Computed values

formula	symmetry	method	remark	average electronic part of the relative permittivity	static refractive index n(0) averaged over directions
Cd3BeS2Te2	Pmm2	GGA-PBEsol	doubtful	8.129	2.851
BeZn5Te6	P3m1	EV93	-	7.679	2.771